Calculated properties

Task: estimate the G₀W₀@r²SCAN, before the exciton result for Na2NbSbO6 [R3].
Answer: computed G0W0 band gap without excitonic effects 5.22 eV